Calculated properties

Compound; Functional; Work of separation [J/m²]; Shortest distance across [Å]; Interface dipole [eV]
tetragonal BaSrTi2O6(110) [perovskite (100)]/cubic perovskite KTaO3(100) interface; r2SCAN+rVV10; 1.18; 2.01; 2.55